Computed values

r2SCAN+SOC predicts that tetragonal TiZrTa₂Ge₂ in I4mm has a unit-cell volume of 214.5 Å³, a number of formula units Z of 2 and a volume per atom of 17.88 Å³.

DFT (r2SCAN) predicts that hexagonal PtCu₆Pb in P6̄m2 has a unit-cell volume (8 atoms) of 109.2 Å³ and a volume per atom of 13.64 Å³.

DFT (PBEsol) gives ScSiGeNbO8 in I-4m2 a unit-cell volume (24 atoms) of 259.1 Å³.

DFT (r2SCAN) predicts that tetragonal BaHCl (barium hydride chloride) in P4/nmm has a unit-cell volume of 140.1 Å³ and a number of formula units Z of 2.

AM05 gives rhombohedral Mg₃IrO₆ in R3̄ a unit-cell volume (hexagonal axes) of 653.7 Å³ and a number of formula units Z of 6.

DFT (r2SCAN) gives Sn2GeSi7 in R3m a unit-cell volume (hexagonal axes) of 693.1 Å³ and a number of atoms in the cell of 30.

SevenNet-l3i5 (machine-learned potential) predicts that monoclinic PdNi₄ in C2/m has a unit-cell volume of 118.8 Å³ and a number of formula units Z of 2.

r2SCAN+rVV10 gives ZnTeO4 in P2/c a unit-cell volume of 132.4 Å³, a number of atoms in the cell of 12 and a volume per atom of 11.03 Å³.